First-principles data

hexagonal InMg4Pt2Si in #187 by r2SCAN => absorption of a small sphere in water (400 to 700 nm) 17 μm²/μm³, absorption of a small sphere in water (700 to 1350 nm) 4.9 μm²/μm³
Nb4AlC2 in P63/mmc by derived from r²SCAN and from the RPA on formation and cohesion (on r²SCAN's orbitals) => disagreement between the RPA's formation energy and the functional's 0.002 eV per atom
tetragonal CoFe4Ga (101) surface in #123, 10.8 Å film by HSE12s => density of states within about 0.2 eV of the Fermi level 0.230 states/eV per atom, spin polarisation near the Fermi level 21.89 %, largest spin moment on one atom 3.413 μB
trigonal Np2O9PbRb3 in #164 by r²SCAN shifted to the HSE06 gap => theoretical onset above band gap 0.11 eV, onset of direct absorption at 10 per μm 2.12 eV, direct absorption at 589 nm 7.0 per μm, efficiency of an ideal solar cell 0.5 μm thick by direct absorption 14.2 %
spinel CdSc2Se4, at 300 K by r²SCAN+rVV10 => median free path (heat carriers) 97 nm, median speed (heat carriers) 2.1 km/s, median lifetime (heat carriers) 34 ps
RbYTi2O6 in P4/mmm, (001) surface by r2SCAN (remark: may be polar) => surface energy 1.6 J/m2
orthorhombic BaCaSn in #62 by r²SCAN+rVV10 => volume 38 Å³/atom
B20 NiSi in P213, Co substituting for Ni, 6.25% Co by HSE06 => density of states within about 0.4 eV of the Fermi level 0.231 states/eV per atom
monoclinic CCl2N2Sr2 in #12 by r2SCAN => field gradient Vzz (Sr) 2.46 ×10²¹ V/m², field gradient's asymmetry (Sr) 0.55, quadrupole coupling size (Sr) 18.1 MHz, highest NQR line (Sr) 2.95 MHz, field gradient Vzz (C) -4.22 ×10²¹ V/m², field gradient's asymmetry (C) 0.03
Sr2GaTaO6 in I4/m, Ta on Ga's site by r²SCAN with HSE06 band edges (remark: further charges may be stable) => emission width at 300 K (hole capture at charge +1) 0.65 eV
tetragonal ordered PdIn0.5Ga0.5 in #123 by N12 => formation energy -0.6 eV/atom
hexagonal ordered W0.5Mo0.5Rh3 in #187 by r2SCAN => colour CIELAB (L*) 85, colour CIELAB (a*) 0.00, colour CIELAB (b*) -3, colour CIELAB (C*) 3
triclinic C2H4CdN8O2 in #2, V_N, site 2i at 0.24 0.89 1.0 by DD-RSH-CAM => transition level above valence band (+1/0) 1.57 eV, transition level below conduction band (+1/0) 4.96 eV, transition level above valence band (0/-1) 4.33 eV, transition level below conduction band (0/-1) 2.20 eV
rhombohedral Cr3Cu2GeS8 in #166, at 300 K by r2SCAN => median free path (heat carriers) 210 nm, median speed (heat carriers) 3.1 km/s, median lifetime (heat carriers) 49 ps
CaZn2Al in R-3m by r²SCAN+D3(BJ) (remark: doubtful: it includes the strain energy of another functional's geometry) => formation energy -0.2 eV/atom
rhombohedral Al3In4N7 in #160 by PBEsol => lowest optical phonon at the zone centre (negative if imaginary) 45.47 cm⁻¹
tetragonal FeNiRh2 in #139 by r2SCAN => reflectance (450 nm) 72 %, reflectance (550 nm) 74 %, reflectance (633 nm) 73 %, reflectance (650 nm) 73 %
orthorhombic Gd2O4Sn in #62 by r²SCAN+rVV10 (remark: the magnetic order is undecided) => largest atomic moment 6.86 μB, magnetisation 0.00 T, lead of parallel spins over the best other order -4 meV per magnetic atom
rhombohedral Co2NiSc4Zn in #166, +4.5% uniaxial strain along [1-100] by r2SCAN => volume 16 Å³/atom
orthorhombic STe2Y2 in #63 by r²SCAN+rVV10 => magnetic moment 0.0 μB/atom
In4As2PSb in I-4, +2% biaxial strain in the (001) plane by PBEsol => lowest optical phonon at the zone centre (negative if imaginary) 48.92 cm⁻¹
La2Ni2GeAs in P-6m2 by r2SCAN => nearest neighbours (Ni–As) 2.40 Å, nearest neighbours (Ni–Ge) 2.40 Å, nearest neighbours (La–Ni) 3.19 Å
monoclinic BiSe3Sn in #11 by r2SCAN => volume 29 Å³/atom
wurtzite magnesium selenide in #186, -1% biaxial strain in the (0001) plane by PBEsol+D3(BJ) => energy relative to the unstrained cell 1.201 meV/atom, mean in-plane stress, positive in tension -0.745 GPa